Simulation summary

With r2SCAN+rVV10 with HSE06 band edges, we obtain for single-layer PtSe₂ supported on W(100) (remark: the sheet didn't stay whole; this method failed a lab check: a barrier's change between two contacts, against spectra) an n-type Schottky barrier height of 1.848 eV and a p-type Schottky barrier height of -0.106 eV. With r2SCAN with HSE06 band edges, we obtain for ZrZn on InAlAs2(110) (remark: this method failed its lab check) an n-type Schottky barrier height of 0.31 eV and a p-type Schottky barrier height of 1.05 eV. Calculations on the Fm3̄m Pb(110)/R3̄c InF₃(0001) interface with r2SCAN+rVV10 with HSE06 band edges (remark: this method failed a lab check: a barrier's change between two metals on one substrate) yield an n-type Schottky barrier height of 0.697 eV and a p-type Schottky barrier height of 5.74 eV. With r2SCAN+rVV10 with HSE06 band edges, we obtain for the Fm3̄m TaN(100)/R3̄m SrZrN₂(101̄4) interface (remark: this method failed a lab check: a barrier's change between two metals on one substrate) an n-type Schottky barrier height of -0.280 eV and a p-type Schottky barrier height of 1.43 eV. With r2SCAN+rVV10 with HSE06 band edges, we obtain for the P6₃/mmc Ru(0001)/I4₁22 CdAs₂(110) interface, fit 2 (remark: this method failed a lab check: a barrier's change between two metals on one substrate) an n-type Schottky barrier height of 0.302 eV and a p-type Schottky barrier height of 0.608 eV. With r2SCAN with hybrid band edges, we obtain for amorphous InTaO4 on monolayer MoS2 (remark: a learned potential made the glass; this method failed its lab check) an electron barrier height of 0.655 eV and a hole barrier height of 1.969 eV. Calculations on the P6₃/mmc Zr(101̄0)/I23 Bi₁₂GeO₂₀(100) interface with r2SCAN+rVV10 with HSE06 band edges (remark: this method failed a lab check: a barrier's change between two metals on one substrate) yield an n-type Schottky barrier height of 0.732 eV and a p-type Schottky barrier height of 2.64 eV. With r2SCAN+rVV10 with HSE06 band edges, we obtain for the P6₃/mmc Ti₂AlN(0001)/P4₂/mnm SnO₂(100) interface (remark: this method failed a lab check: a barrier's change between two metals on one substrate) an n-type Schottky barrier height of -0.531 eV and a p-type Schottky barrier height of 3.38 eV. Calculations on the Pm3̄m ScRh₃(100)/Fm3̄m KF(100) interface with r2SCAN+rVV10 with HSE06 band edges (remark: this method failed a lab check: a barrier's change between two metals on one substrate) yield an n-type Schottky barrier height of 0.878 eV and a p-type Schottky barrier height of 7.52 eV. Calculations on the I4₁md TaAs(101)/I4₁/amd ScPO₄(100) interface with r2SCAN+rVV10 with HSE06 band edges (remark: this method failed a lab check: a barrier's change between two metals on one substrate) yield an n-type Schottky barrier height of 1.95 eV and a p-type Schottky barrier height of 4.76 eV. With r2SCAN with HSE06 band edges, we obtain for PdIn on Si(111) (remark: this method failed its lab check) an n-type Schottky barrier height of 0.68 eV and a p-type Schottky barrier height of 0.44 eV. With r2SCAN+rVV10 with HSE06 band edges, we obtain for Pm-3m LaCd(100) on Pmn21 AgCu2PS4(010) (remark: this method failed a lab check: a barrier's change between two metals on one substrate) an n-type Schottky barrier height of 1.48 eV and a p-type Schottky barrier height of 1.02 eV.